DFT results

trinickel silicide (Ni3Si) (Fm-3m) by DFT-LDA → volume of the conventional unit cell (16 atoms) 162.4 Å³
Pb2HfTiO6 (P4mm) by MACE-MPA-0 (machine-learned potential) → volume of the conventional unit cell (10 atoms) 139.6 Å³
Cu3InTe4 (P-4m2) by r²SCAN+rVV10 → volume of the conventional unit cell (8 atoms) 216.3 Å³, volume per atom 27.04 Å³
CsPdTc2O8 (C2/m) by r2SCAN meta-GGA → volume of the conventional unit cell (Z = 2) 442.3 Å³
Li2AlGaS3Se (P1) by PET-OMat-S+D3(BJ) (machine-learned potential) → volume of the conventional unit cell 160.7 Å³, number of atoms in the cell 8
wurtzite-derived Zn2PN3 by B3LYP → volume of the conventional unit cell 258.2 Å³, number of atoms in the cell 24, volume per atom 10.76 Å³
Hf4AgC2S (P-6m2) by HSE06 hybrid DFT → volume of the conventional unit cell (8 atoms) 127.3 Å³
Ag2ZnSiTe3S (Cm) by r²SCANh → volume of the conventional unit cell (Z = 2) 437.3 Å³, volume per atom 27.33 Å³
NaTl-type lithium aluminide by RPBE → volume of the conventional unit cell (16 atoms) 264.6 Å³, volume per atom 16.54 Å³
cesium tetrathiotungstate (Cs2WS4) (Pmn2_1) by r²SCAN+rVV10 → volume of the conventional unit cell 473.1 Å³, number of atoms in the cell 14
Rb2ZnO2 (I4/mmm) by r2SCAN meta-GGA → volume of the conventional unit cell 230.9 Å³, number of formula units Z 2
PtV2S6 (C2/m) by r²SCAN+rVV10 → volume of the conventional unit cell 316.3 Å³, number of atoms in the cell 18
AgAlGeO4 (I-4) by TPSS → volume of the conventional unit cell 203.7 Å³, number of formula units Z 2, volume per atom 14.55 Å³
shandite-type Rh3Tl2S2 by r2SCAN meta-GGA → volume of the conventional unit cell (hexagonal axes, Z = 3) 394.6 Å³
ZrPtS4 (P2/m) by PET-OMAD-S+D3(BJ) (machine-learned potential) → volume of the conventional unit cell (6 atoms) 110.1 Å³, volume per atom 18.34 Å³
Sr3Al3Ge2NbO14 (P321) by DFT-LDA → volume of the conventional unit cell 289.5 Å³, number of formula units Z 1
La4Zn4InGa3 (Pm) by DFT (PBEsol) → volume of the conventional unit cell (12 atoms) 268.1 Å³
SrRu2O6 (P-31m) by r2SCAN meta-GGA → volume of the conventional unit cell (9 atoms) 122.3 Å³, volume per atom 13.59 Å³
Ir2NiPtCu6 (Pm) by DFT (PBEsol) → volume of the conventional unit cell (10 atoms) 123.7 Å³, volume per atom 12.37 Å³
TaNbSe8 (P422) by DFT (PBEsol) → volume of the conventional unit cell 220.2 Å³, number of atoms in the cell 10, volume per atom 22.02 Å³
V2Cr3 (I4/mmm) by DFT (PBEsol) → volume of the conventional unit cell (10 atoms) 117.4 Å³
WTaC2 (P4/mmm) by MACE-MPA-0 (machine-learned potential) → volume of the conventional unit cell (Z = 1) 43.20 Å³
thiospinel CuV2S4 by revTPSS → volume of the conventional unit cell (56 atoms) 939.7 Å³
BiGaO2S (P4mm) by DFT (PBEsol) → volume of the conventional unit cell 79.98 Å³, number of atoms in the cell 5